DFT results

## Pd2ZrO6 in P-31m
HSE06+BSE results
energy of the first bright exciton: 2.555 eV

## OsYNaH6 in F-43m
HSE06+BSE results
energy of the first bright exciton: 3.821 eV
refractive index at 589 nm including excitonic effects: 2.440

## O3-lithium cobalt dioxide
HSE06+BSE results
energy of the first bright exciton: 3.819 eV

## PdCs2H3Cl in Amm2
HSE06+BSE results
energy of the first bright exciton: 2.599 eV

## NiSrF6 in R-3
G0W0+BSE results
energy of the first bright exciton: 3.111 eV

## Y2Pd2O5 in P42/m
HSE06+BSE results
energy of the first bright exciton: 2.759 eV